Computed values

Formula; Space group; Case; Method; Remark; Result
Rb2Si4O9; P63/m; electrons; r2SCAN + SOC; -; "thermoelectric power (TEP) at 900 K with doping of 1e+18 per cubic centimetre -531 uV/K; thermoelectric power (TEP) at 900 K with doping of 1e+19 per cubic centimetre -334 uV/K; thermoelectric power (TEP) at 900 K with doping of 1e+20 per cubic centimetre -154 uV/K"
CsC2N5; C2/c; holes; r2SCAN + SOC; The holes are so heavy that they may hop rather than move in bands, which the calculation assumes; "thermoelectric power (TEP) at 900 K with doping of 1e+18 per cubic centimetre 818 uV/K; thermoelectric power (TEP) at 900 K with doping of 1e+19 per cubic centimetre 619 uV/K; thermoelectric power (TEP) at 900 K with doping of 1e+20 per cubic centimetre 421 uV/K; thermoelectric power (TEP) at 900 K with doping of 1e+21 per cubic centimetre 221 uV/K"
La5B4N9; No. 57; valence-band holes; HSE06; -; "thermoelectric power (TEP) at 900 K with doping of 1e+18 per cubic centimetre 708 uV/K; thermoelectric power (TEP) at 900 K with doping of 1e+19 per cubic centimetre 509 uV/K; thermoelectric power (TEP) at 900 K with doping of 1e+20 per cubic centimetre 311 uV/K; thermoelectric power (TEP) at 900 K with doping of 1e+21 per cubic centimetre 115 uV/K"
tetragonal KN3; -; valence-band holes; r2SCAN + SOC; -; "thermoelectric power (TEP) at 900 K with doping of 1e+18 per cubic centimetre 781 uV/K; thermoelectric power (TEP) at 900 K with doping of 1e+19 per cubic centimetre 583 uV/K; thermoelectric power (TEP) at 900 K with doping of 1e+20 per cubic centimetre 386 uV/K; thermoelectric power (TEP) at 900 K with doping of 1e+21 per cubic centimetre 197 uV/K"
SrAgSeF; No. 129; electron carriers; r2SCAN + SOC; -; "thermoelectric power (TEP) at 900 K with doping of 1e+18 per cubic centimetre -492 uV/K; thermoelectric power (TEP) at 900 K with doping of 1e+19 per cubic centimetre -297 uV/K; thermoelectric power (TEP) at 900 K with doping of 1e+20 per cubic centimetre -126 uV/K"
Ba2YAg5S6; No. 12; electron carriers; r2SCAN + SOC; -; "thermoelectric power (TEP) at 900 K with doping of 1e+18 per cubic centimetre -596 uV/K; thermoelectric power (TEP) at 900 K with doping of 1e+19 per cubic centimetre -398 uV/K; thermoelectric power (TEP) at 900 K with doping of 1e+20 per cubic centimetre -210 uV/K; thermoelectric power (TEP) at 900 K with doping of 1e+21 per cubic centimetre -58 uV/K"
GaS; R-3m; electrons; r2SCAN + SOC; -; "thermoelectric power (TEP) at 900 K with doping of 1e+18 per cubic centimetre -708 uV/K; thermoelectric power (TEP) at 900 K with doping of 1e+19 per cubic centimetre -510 uV/K; thermoelectric power (TEP) at 900 K with doping of 1e+20 per cubic centimetre -315 uV/K; thermoelectric power (TEP) at 900 K with doping of 1e+21 per cubic centimetre -136 uV/K"
CaMgZnF6; P-31c; holes; HSE06 + SOC; The holes are so heavy that they may hop rather than move in bands, which the calculation assumes; "thermoelectric power (TEP) at 900 K with doping of 1e+18 per cubic centimetre 897 uV/K; thermoelectric power (TEP) at 900 K with doping of 1e+19 per cubic centimetre 699 uV/K; thermoelectric power (TEP) at 900 K with doping of 1e+20 per cubic centimetre 501 uV/K; thermoelectric power (TEP) at 900 K with doping of 1e+21 per cubic centimetre 301 uV/K"
Ba2MgGa2P4; No. 12; electron carriers; HSE06 + SOC; -; "thermoelectric power (TEP) at 900 K with doping of 1e+18 per cubic centimetre -365 uV/K; thermoelectric power (TEP) at 900 K with doping of 1e+19 per cubic centimetre -452 uV/K; thermoelectric power (TEP) at 900 K with doping of 1e+20 per cubic centimetre -262 uV/K; thermoelectric power (TEP) at 900 K with doping of 1e+21 per cubic centimetre -69 uV/K"
Li4(BH4)(NH2)3; No. 199; valence-band holes; r2SCAN + SOC; The holes are so heavy that they may hop rather than move in bands, which the calculation assumes; "thermoelectric power (TEP) at 900 K with doping of 1e+18 per cubic centimetre 857 uV/K; thermoelectric power (TEP) at 900 K with doping of 1e+19 per cubic centimetre 658 uV/K; thermoelectric power (TEP) at 900 K with doping of 1e+20 per cubic centimetre 460 uV/K; thermoelectric power (TEP) at 900 K with doping of 1e+21 per cubic centimetre 262 uV/K"
CaGeSe2; No. 6; valence-band holes; HSE06 + SOC; -; "thermoelectric power (TEP) at 900 K with doping of 1e+18 per cubic centimetre 587 uV/K; thermoelectric power (TEP) at 900 K with doping of 1e+19 per cubic centimetre 397 uV/K; thermoelectric power (TEP) at 900 K with doping of 1e+20 per cubic centimetre 225 uV/K; thermoelectric power (TEP) at 900 K with doping of 1e+21 per cubic centimetre 97 uV/K"
GeAs4Te7; No. 164; electron carriers; r2SCAN + SOC; The undoped crystal's own electrons and holes change the coefficient by 10 μV/K or more up to 10¹⁸ per cm³ at 300 K, up to 10¹⁹ at 600 K and up to 10²⁰ at 900 K, and the second set's often at heavier doping and lower temperature too. Those values, of which some even have their sign reversed, hang on the gap, and on giving electrons and holes the same relaxation time. r2SCAN usually makes a gap too narrow; thermoelectric power (TEP) at 900 K with doping of 1e+20 per cubic centimetre -161 uV/K
LiNbF6; No. 148; electron carriers; HSE06 + SOC; The electrons are so heavy that they may hop rather than move in bands, which the calculation assumes; "thermoelectric power (TEP) at 900 K with doping of 1e+18 per cubic centimetre -915 uV/K; thermoelectric power (TEP) at 900 K with doping of 1e+19 per cubic centimetre -716 uV/K; thermoelectric power (TEP) at 900 K with doping of 1e+20 per cubic centimetre -518 uV/K; thermoelectric power (TEP) at 900 K with doping of 1e+21 per cubic centimetre -318 uV/K"
Bi3In5S12; No. 12; electron carriers; HSE06 + SOC; -; "thermoelectric power (TEP) at 900 K with doping of 1e+18 per cubic centimetre -667 uV/K; thermoelectric power (TEP) at 900 K with doping of 1e+19 per cubic centimetre -469 uV/K; thermoelectric power (TEP) at 900 K with doping of 1e+20 per cubic centimetre -273 uV/K; thermoelectric power (TEP) at 900 K with doping of 1e+21 per cubic centimetre -97 uV/K"
CuInZrSe3; No. 63; electron carriers; HSE06 + SOC; -; "thermoelectric power (TEP) at 900 K with doping of 1e+18 per cubic centimetre -152 uV/K; thermoelectric power (TEP) at 900 K with doping of 1e+19 per cubic centimetre -475 uV/K; thermoelectric power (TEP) at 900 K with doping of 1e+20 per cubic centimetre -307 uV/K; thermoelectric power (TEP) at 900 K with doping of 1e+21 per cubic centimetre -117 uV/K"
AgMgRhF6; P-31c; electrons; HSE06 + SOC; The electrons are so heavy that they may hop rather than move in bands, which the calculation assumes; "thermoelectric power (TEP) at 900 K with doping of 1e+18 per cubic centimetre -857 uV/K; thermoelectric power (TEP) at 900 K with doping of 1e+19 per cubic centimetre -658 uV/K; thermoelectric power (TEP) at 900 K with doping of 1e+20 per cubic centimetre -460 uV/K; thermoelectric power (TEP) at 900 K with doping of 1e+21 per cubic centimetre -260 uV/K"
marcasite-type OsTe2; -; electron carriers; r2SCAN + SOC; The undoped crystal's own electrons and holes change the coefficient by 10 μV/K or more up to 10¹⁹ per cm³ at 900 K, and the second set's often at heavier doping and lower temperature too. Those values hang on the gap, and on giving electrons and holes the same relaxation time. r2SCAN usually makes a gap too narrow. HSE06 gives these bands a gap of 1.07 eV; "thermoelectric power (TEP) at 900 K with doping of 1e+18 per cubic centimetre -253 uV/K; thermoelectric power (TEP) at 900 K with doping of 1e+19 per cubic centimetre -424 uV/K; thermoelectric power (TEP) at 900 K with doping of 1e+20 per cubic centimetre -260 uV/K; thermoelectric power (TEP) at 900 K with doping of 1e+21 per cubic centimetre -146 uV/K"
K2PtH4; No. 136; electron carriers; HSE06 + SOC; -; "thermoelectric power (TEP) at 900 K with doping of 1e+18 per cubic centimetre -755 uV/K; thermoelectric power (TEP) at 900 K with doping of 1e+19 per cubic centimetre -557 uV/K; thermoelectric power (TEP) at 900 K with doping of 1e+20 per cubic centimetre -359 uV/K; thermoelectric power (TEP) at 900 K with doping of 1e+21 per cubic centimetre -167 uV/K"
HgInPSe; No. 160; electron carriers; HSE06 + SOC; -; "thermoelectric power (TEP) at 900 K with doping of 1e+18 per cubic centimetre -264 uV/K; thermoelectric power (TEP) at 900 K with doping of 1e+19 per cubic centimetre -129 uV/K"
La4As2O4S5; No. 1; valence-band holes; HSE06 + SOC; -; "thermoelectric power (TEP) at 900 K with doping of 1e+18 per cubic centimetre 729 uV/K; thermoelectric power (TEP) at 900 K with doping of 1e+19 per cubic centimetre 530 uV/K; thermoelectric power (TEP) at 900 K with doping of 1e+20 per cubic centimetre 331 uV/K; thermoelectric power (TEP) at 900 K with doping of 1e+21 per cubic centimetre 124 uV/K"